r²SCAN run on MgNi3Sn2 in P6/mmm, hexagonal finished: imaginary part of the dielectric constant due to interband transitions at 3 eV = 8.5, imaginary part of the dielectric constant due to interband transitions at 5 eV = 10
r²SCAN run on Ca3Ge3Ir in Cmcm, orthorhombic finished: imaginary part of the dielectric constant due to interband transitions at 0.5 eV = 13, imaginary part of the dielectric constant due to interband transitions at 0.75 eV = 13, imaginary part of the dielectric constant due to interband transitions at 1 eV = 13, imaginary part of the dielectric constant due to interband transitions at 1.25 eV = 13, imaginary part of the dielectric constant due to interband transitions at 1.5 eV = 15, imaginary part of the dielectric constant due to interband transitions at 2 eV = 19